First-principles data

- Sr2HfRuO6 (P4/mbm): LDA cell volume V 244.6 Å³, number of atoms in the cell 20
- Al3P2As (P63mc): GGA-PBEsol volume of the unit cell (12 atoms) 254.7 Å³
- Y3PdAg2 (P4/mmm): r²SCAN unit-cell volume (Z = 1) 138.2 Å³
- CaEu(CO3)2 (Pmn2_1): r²SCAN conventional cell volume 240.8 Å³, number of formula units Z 2, volume per atom 12.04 Å³
- Ga12SbAs2P9 (Cm): r2SCAN+rVV10 unit cell volume 1012 Å³, number of atoms in the cell 48
- GeTe2 (P4_12_12): OFR2 volume of the conventional unit cell (12 atoms) 395.1 Å³, volume per atom 32.93 Å³
- Sr2BeTiO5 (Imma): r²SCAN volume of the unit cell 425.9 Å³, number of formula units Z 4
- BaCd4GeSi2 (P4/mmm): r²SCAN unit-cell volume 188.9 Å³, number of atoms in the cell 8
- Mg2MnAl2V3O2(PO4)4(OH)F (Pm): r2SCAN+U volume of the conventional unit cell 393.7 Å³, number of atoms in the cell 33
- Mo2BC (Cmcm): MS2 volume of the unit cell 164.0 Å³, number of atoms in the cell 16, volume per atom 10.25 Å³
- AgGaAl2C (R-3m): r²SCAN unit cell volume (hexagonal axes) 421.2 Å³, number of formula units Z 6
- NbNO5 (P4/nmm): MS1 volume of the conventional unit cell 153.4 Å³, number of atoms in the cell 14
- Pt3S2Se2Te2 (Cm): GGA-PBEsol conventional cell volume 370.3 Å³, number of atoms in the cell 18, volume per atom 20.57 Å³
- CuAu2AsSe4 (I-42m): r²SCAN unit-cell volume (16 atoms) 386.6 Å³, volume per atom 24.16 Å³
- Ce2Ir5B4 (Fmmm): r²SCAN cell volume V 622.6 Å³, number of formula units Z 4
- PtCu5 (C2/m): r²SCAN volume of the unit cell (12 atoms) 146.2 Å³
- FeCoTe2 (Imm2): GGA-PBEsol unit cell volume (Z = 4) 273.6 Å³
- CoPdPt2Ni4 (Pmmm): TPSS unit cell volume (Z = 1) 99.52 Å³
- GaAl6BN8 (P-42m): GGA-PBE unit-cell volume (Z = 1) 161.9 Å³, volume per atom 10.12 Å³
- PtPdNi2Ge4 (Pm): r²SCAN volume of the conventional unit cell 118.6 Å³, number of atoms in the cell 8, volume per atom 14.83 Å³
- skippenite (Bi2TeSe2) (R-3m): r2SCAN+rVV10 conventional cell volume (hexagonal axes, 15 atoms) 464.1 Å³
- CaCo3O6 (Cmcm): r²SCAN cell volume 440.8 Å³, number of formula units Z 4
- AgCd2GaSe4 (Cm): GGA-PBEsol unit cell volume (16 atoms) 420.8 Å³
- InGaTe2I2 (P1): HSE06+D3(BJ) cell volume 209.3 Å³, number of formula units Z 1